Simulation summary

DFT-LDA gives PbZn₇O₈ (P3m1, trigonal) (remark: doubtful: it includes the strain energy of another functional's geometry) a ΔEf of -1.57 eV/atom.

r²SCAN predicts that Ba₂LaNpO₆ (P2₁/c, monoclinic) has a ΔEf of -3.39 eV/atom.

r²SCAN+rVV10 predicts that BiHg3SeS3Br (Pm) has a ΔEf of -0.32 eV/atom.

r²SCAN gives Ir₂CrAl (I4/mmm, tetragonal) a ΔEf of -0.62 eV/atom.

r²SCAN+rVV10 gives AgMg₂AlS₄ (I4̄2m, tetragonal) a ΔEf of -1.28 eV/atom.

r²SCAN gives YScGe₂O₇ (C2, monoclinic) a ΔEf of -2.81 eV/atom.

GGA-PBEsol gives ScZrTi₂P₂ (I4mm, tetragonal) a ΔEf of -1.25 eV/atom.

MS2 gives Os₂Si₃ (Pbcn, orthorhombic) a ΔEf of -0.28 eV/atom. When Os2Si3 (Pbcn) is measured, the formation enthalpy is -49.5 kcal/mol (298 K).

rev-vdW-DF2 gives Nb₂SiSTe (P3m1, trigonal) a ΔEf of -0.57 eV/atom.

r²SCAN+rVV10 gives Cu3WSe5 (P-421m) a ΔEf of -0.30 eV/atom.

r²SCAN gives W₃Ir₃C₂ (P6̄m2, hexagonal) a ΔEf of -0.08 eV/atom.

r²SCAN gives Mg₅Pt₆Cu (Immm, orthorhombic) a ΔEf of -0.80 eV/atom.